TaMoSi in P-62m
functional: r²SCAN
maximum ρλ over the transport axes: 44.4 ×10⁻¹⁶ Ω m²

YNi<sub>2</sub>Al in P6<sub>3</sub>/mmc
functional: r²SCAN
maximum ρλ over the transport axes: 14.2 ×10⁻¹⁶ Ω m²

BaIr<sub>2</sub>Sb<sub>2</sub> in P2<sub>1</sub>/m
functional: r²SCAN
maximum ρλ over the transport axes: 49.7 ×10⁻¹⁶ Ω m²

SrPb in Cmcm
functional: r²SCAN
maximum ρλ over the transport axes: 64.2 ×10⁻¹⁶ Ω m²

Pd6SnSbTe in I4mm
functional: r²SCAN
maximum ρλ over the transport axes: 58.1 ×10⁻¹⁶ Ω m²

Cu<sub>2</sub>Au<sub>6</sub>Zn in C2/m
functional: r²SCAN
maximum ρλ over the transport axes: 13.9 ×10⁻¹⁶ Ω m²

ScRhAuZn in I-4m2
functional: r²SCAN
maximum ρλ over the transport axes: 30.1 ×10⁻¹⁶ Ω m²

Nb2BeB in Amm2
functional: r²SCAN
maximum ρλ over the transport axes: 17.1 ×10⁻¹⁶ Ω m²

CaY<sub>2</sub>Zn<sub>6</sub> in P6/mmm
functional: r²SCAN
maximum ρλ over the transport axes: 23.7 ×10⁻¹⁶ Ω m²

Sc<sub>3</sub>PdC<sub>4</sub> in Immm
functional: r²SCAN
maximum ρλ over the transport axes: 46.5 ×10⁻¹⁶ Ω m²

CsAg<sub>3</sub>Cl<sub>6</sub> in P1
functional: r2SCAN+rVV10
maximum ρλ over the transport axes: 727 ×10⁻¹⁶ Ω m²

ZnIn<sub>2</sub>Ga<sub>3</sub> in Cm
functional: r²SCAN
maximum ρλ over the transport axes: 13.9 ×10⁻¹⁶ Ω m²

Nb<sub>3</sub>Mn<sub>8</sub>Zn in Cm
functional: r²SCAN
maximum ρλ over the transport axes: 32.9 ×10⁻¹⁶ Ω m²
transport spin polarization: 11 %

YMg3Pd2 in Immm
functional: r²SCAN
maximum ρλ over the transport axes: 32.4 ×10⁻¹⁶ Ω m²

SrMg<sub>3</sub>In<sub>4</sub> in P4/mmm
functional: r²SCAN
maximum ρλ over the transport axes: 13.8 ×10⁻¹⁶ Ω m²

CaLa7Y4 in P-1
functional: r²SCAN
maximum ρλ over the transport axes: 45.3 ×10⁻¹⁶ Ω m²

HoIrSn in P-62m
functional: r²SCAN
maximum ρλ over the transport axes: 26.1 ×10⁻¹⁶ Ω m²

CuTe in P4/nmm
functional: r2SCAN+rVV10
maximum ρλ over the transport axes: 21.3 ×10⁻¹⁶ Ω m²

Li<sub>2</sub>ZnSi in P6<sub>3</sub>/mmc
functional: r²SCAN
maximum ρλ over the transport axes: 138 ×10⁻¹⁶ Ω m²

Fe3Se4 in P-1
functional: r²SCAN
maximum ρλ over the transport axes: 123 ×10⁻¹⁶ Ω m²
transport spin polarization: 25 %

Ag12Au6Al in R-3
functional: r²SCAN
maximum ρλ over the transport axes: 19.1 ×10⁻¹⁶ Ω m²

Sr<sub>2</sub>FeHfO<sub>6</sub> in P4/mmm
functional: r2SCAN+U
maximum ρλ over the transport axes: 102 ×10⁻¹⁶ Ω m²
transport spin polarization: 100 %

TiMn<sub>2</sub>As<sub>4</sub> in C2/m
functional: r²SCAN
maximum ρλ over the transport axes: 103 ×10⁻¹⁶ Ω m²

La<sub>3</sub>Pd<sub>12</sub>Sn in P4/mmm
functional: r²SCAN
maximum ρλ over the transport axes: 39.5 ×10⁻¹⁶ Ω m²